Calculations on HP-Bi2O3 with DFT-r2SCAN yield a Fröhlich coupling constant α for electrons of 1.30, a polaron binding energy E_pol (electron) of 65 meV, a conduction-band polaron mass of 0.42 m_0, a hole Fröhlich coupling constant of 3.11 and a hole polaron stabilization energy of 159 meV. Calculations on HfLaO2N [I212121, #24] with DFT-r2SCAN yield a Fröhlich coupling constant α for electrons of 1.89, a polaron binding energy E_pol (electron) of 132 meV, a conduction-band polaron mass of 1.1 m_0, a hole Fröhlich coupling constant of 2.62, a hole polaron stabilization energy of 183 meV and a polaron mass for holes of 2.4 m_0.